DFT results

monolayer MoSSe (S side down) supported on Mg (0001)
functional: r²SCAN+rVV10 with HSE06 band edges
remark: this method failed a lab check: a barrier's change between two contacts, against spectra
n-type barrier height: 0.275 eV
p-type barrier height: 1.67 eV